At the PBEsol+DMFT level, NiMg2Si (space group P6_3/mmc, #194) shows an electronic specific heat coefficient C_el/T of 3.816 mJ/(mol K²).
According to PBEsol+DMFT, LaCo2SiGe (space group I4mm) has an electronic specific heat coefficient C_el/T of 10.430 mJ/(mol K²).